First-principles data

* C13H9Cl2NO3S (space group P-1): r²SCAN+rVV10 shifted to the HSE06 gap 589 nm refractive index for polarization 40° off the c-axis 1.67, refractive index at 589 nm in a direction 47° from the b axis 1.85, principal refractive index at 589 nm (44° from a) 1.95
* Sr2Ti6O11N2 (space group Cm): r²SCAN shifted to the HSE06 gap 589 nm refractive index for polarization 22° off the c-axis 2.27, refractive index for 589 nm light polarised parallel to the b-axis 2.34, principal refractive index at 589 nm (30° from a) 2.49
* SrMgNi(PO4)2 (space group P-1): r²SCAN+U shifted to the HSE06 gap refractive index at 589 nm in a direction 24° from the b axis 1.67, 589 nm refractive index for polarization 12° off the c-axis 1.69, principal refractive index at 589 nm (32° from a) 1.69
* Sr8AgBi5 (space group I-4): r²SCAN+rVV10 shifted to the HSE06 gap refractive index perpendicular to the c axis at 589 nm 3.66, refractive index for 589 nm light polarised parallel to the c-axis 3.14
* YZnCl5 (space group C2/c): r²SCAN+rVV10 shifted to the HSE06 gap principal refractive index at 589 nm (12° from a) 1.77, refractive index for 589 nm light polarised parallel to the b-axis 1.81, 589 nm refractive index for polarization 10° off the c-axis 1.81
* Ag2Mn2GeS6 (space group C2/m): r²SCAN shifted to the HSE06 gap principal refractive index at 589 nm (14° from a) 2.44, 589 nm refractive index for polarization 26° off the c-axis 3.26, refractive index at 589 nm in a direction 16° from the b axis 3.62
* InS (space group I4/mmm): r²SCAN shifted to the HSE06 gap refractive index perpendicular to the c axis at 589 nm 3.79, refractive index for 589 nm light polarised parallel to the c-axis 4.20
* Li3Cu3MnO8 (space group R-3m): r²SCAN shifted to the HSE06 gap refractive index perpendicular to the c axis at 589 nm 2.90, refractive index for 589 nm light polarised parallel to the c-axis 2.46
* BeSb2F12 (space group P1): r²SCAN+rVV10 shifted to the HSE06 gap 589 nm refractive index for polarization 7° off the c-axis 1.47, principal refractive index at 589 nm (27° from a) 1.48, refractive index at 589 nm in a direction 41° from the b axis 1.48
* RaLa3Ni2O8 (space group Amm2): r²SCAN+U shifted to the HSE06 gap refractive index at 589 nm for light polarized along a 1.47, refractive index for 589 nm light polarised parallel to the b-axis 1.39, refractive index for 589 nm light polarised parallel to the c-axis 2.37
* Ca4TiN4 (space group P-1): r²SCAN shifted to the HSE06 gap refractive index at 589 nm in a direction 9° from the b axis 2.49, 589 nm refractive index for polarization 27° off the c-axis 2.51, principal refractive index at 589 nm (21° from a) 2.57
* LaYBr6 (space group C2/m): r²SCAN+rVV10 shifted to the HSE06 gap refractive index for 589 nm light polarised parallel to the b-axis 1.90, 589 nm refractive index for polarization 21° off the c-axis 1.96, principal refractive index at 589 nm (37° from a) 1.96
* Ca2BiRhO6 (space group P21/c): r²SCAN shifted to the HSE06 gap refractive index for 589 nm light polarised parallel to the c-axis 3.99, refractive index for 589 nm light polarised parallel to the b-axis 4.29, index of refraction for 589 nm light polarized perpendicular to the bc-plane 4.41
* CsAgRuCl6 (space group C2): r²SCAN+rVV10 shifted to the HSE06 gap refractive index for 589 nm light polarised parallel to the b-axis 0.20, refractive index at 589 nm nearly normal to the bc plane 1.50, 589 nm refractive index for polarization 6° off the c-axis 1.86
* Li2U3O7(PO4)2 (space group I41/amd): r²SCAN shifted to the HSE06 gap refractive index perpendicular to the c axis at 589 nm 1.75, refractive index for 589 nm light polarised parallel to the c-axis 1.87
* SrCuCo2F8 (space group Cmmm): r²SCAN+U shifted to the HSE06 gap refractive index at 589 nm for light polarized along a 1.56, refractive index for 589 nm light polarised parallel to the b-axis 1.47, refractive index for 589 nm light polarised parallel to the c-axis 1.54
* NbF5 (space group Pnma): r²SCAN+rVV10 shifted to the HSE06 gap refractive index at 589 nm for light polarized along a 1.57, refractive index for 589 nm light polarised parallel to the b-axis 1.56, refractive index for 589 nm light polarised parallel to the c-axis 1.58
* MgNiF6 (space group R-3): r²SCAN+U shifted to the HSE06 gap refractive index perpendicular to the c axis at 589 nm 1.79, refractive index for 589 nm light polarised parallel to the c-axis 1.81
* Ca2CuF8 (space group C2/m): r²SCAN shifted to the HSE06 gap refractive index for 589 nm light polarised parallel to the b-axis 1.78, 589 nm refractive index for polarization 41° off the c-axis 1.95, principal refractive index at 589 nm (21° from a) 2.16
* Cs5N2I4 (space group P2/m): r²SCAN+rVV10 shifted to the HSE06 gap refractive index for 589 nm light polarised parallel to the b-axis 1.74, principal refractive index at 589 nm (16° from a) 1.83, 589 nm refractive index for polarization 15° off the c-axis 1.85
* BaSn2F6 (space group C2/c): r²SCAN shifted to the HSE06 gap refractive index at 589 nm for light polarized along a 1.78, refractive index for 589 nm light polarised parallel to the b-axis 1.80, n(589 nm, E ⊥ ab) 1.95
* SrZnMn(PO4)2 (space group P-1): r²SCAN+U shifted to the HSE06 gap refractive index at 589 nm in a direction 15° from the b axis 1.69, 589 nm refractive index for polarization 26° off the c-axis 1.70, principal refractive index at 589 nm (43° from a) 1.72
* Ba2LaMoO6 (space group C2/m): r²SCAN+U shifted to the HSE06 gap principal refractive index at 589 nm (26° from a) 2.24, refractive index at 589 nm in a direction 19° from the b axis 2.26, 589 nm refractive index for polarization 54° off the c-axis 2.32
* Cs2Bi2PaS6 (space group C2/m): r²SCAN+rVV10 shifted to the HSE06 gap n(589 nm, E ⊥ ab) 2.30, refractive index at 589 nm for light polarized along a 2.60, refractive index for 589 nm light polarised parallel to the b-axis 2.62